{"compound": "SrTe2", "space_group": "I4/mcm", "method": "r2SCAN", "remark": "doubtful: differences from other cells or methods may come from unequal k-meshes, smearings or other settings", "mean linear thermal expansion coefficient at 300 K [10⁻⁶/K]": 17.06, "thermal expansion coefficient across the c axis at 300 K [10⁻⁶/K]": 11.22, "thermal expansion coefficient along the c axis at 300 K [10⁻⁶/K]": 28.73, "mean Grüneisen parameter at 300 K": 1.518}
{"compound": "alpha-BeO", "measured": "linear thermal expansion coefficient = 7.5 10⁻⁶/K (100% pure), Grüneisen parameter = 1.27", "method": "r2SCAN", "remark": "doubtful: two programs disagree under PBEsol", "mean linear thermal expansion coefficient at 300 K [10⁻⁶/K]": 4.565, "mean Grüneisen parameter at 300 K": 0.977}